crystal  symmetry  functional  result
RaWF6  R-3m  PET-MAD-S 1.6 (machine-learned potential)  unit cell volume (hexagonal axes) 377.4 Å³; number of formula units Z 3
CuGe4  No. 152  r2SCAN+rVV10  unit cell volume (Z = 3) 265.8 Å³
Ga2Al2BaO7  No. 176  HSE06 hybrid DFT  unit cell volume (24 atoms) 292.9 Å³
HfS2  Pa-3  vdW-DF2  unit cell volume 263.5 Å³; number of formula units Z 4; volume per atom 21.96 Å³
MoCu3N4  No. 31  HISS  unit cell volume (Z = 2) 178.7 Å³
BiHgZn2I3  No. 6  GGA-PBEsol  unit cell volume 269.2 Å³; number of formula units Z 1
colquiriite-type LiCaVF6  P-31c  PBE+U  unit cell volume 234.0 Å³; number of atoms in the cell 18
Be18Al2C9N2  R3m  r2SCAN meta-GGA  unit cell volume (hexagonal axes, 93 atoms) 671.5 Å³
BaKP  No. 216  PET-OMat-S (machine-learned potential)  unit cell volume (12 atoms) 453.4 Å³
ScGaN2  Cm  PET-OMAD-S (machine-learned potential)  unit cell volume 197.6 Å³; number of formula units Z 4; volume per atom 12.35 Å³
Al2Ru2Pr2C  No. 12  GGA-PBEsol  unit cell volume (Z = 2) 257.6 Å³
Sc3Se2S  No. 71  r2SCAN+SOC  unit cell volume 234.2 Å³; number of atoms in the cell 12
tetragonal TlS  No. 140  LAK  unit cell volume (16 atoms) 460.8 Å³
InB3P4  No. 215  MACE-MPA-0 (machine-learned potential)  unit cell volume (Z = 1) 118.3 Å³; volume per atom 14.79 Å³
TiCu3S2Te2  No. 35  r2SCAN meta-GGA  unit cell volume 364.0 Å³; number of formula units Z 2
AlGa2  Fm-3m  GGA-PBEsol  unit cell volume 231.6 Å³; number of atoms in the cell 12; volume per atom 19.30 Å³
Ni2PtCo3W2  No. 25  r2SCAN+rVV10  unit cell volume 96.09 Å³; number of formula units Z 1; volume per atom 12.01 Å³
Mg2CaP2  No. 164  PBEsol+D3(BJ)  unit cell volume 102.8 Å³; number of atoms in the cell 5
orthorhombic SiAs2  No. 55  r2SCAN+rVV10  unit cell volume 558.5 Å³; number of atoms in the cell 24
wurtzite CdTe  No. 186  SCAN  unit cell volume 139.1 Å³; number of formula units Z 2
NbInO4  No. 30  GGA-PBEsol  unit cell volume (12 atoms) 145.1 Å³
Ta2TiSi6  No. 21  PET-MAD-S 1.6 (machine-learned potential)  unit cell volume (18 atoms) 253.8 Å³
HfTi2Pt4P4  I-42m  PET-MAD-S 1.6 (machine-learned potential)  unit cell volume 390.8 Å³; number of atoms in the cell 22; volume per atom 17.76 Å³
Pb4Sr2Te5S  No. 12  r2SCAN meta-GGA  unit cell volume 825.5 Å³; number of formula units Z 2